HSEsol gives Rb2LiAs7 (space group R3) an E_f of -0.34 eV atom⁻¹.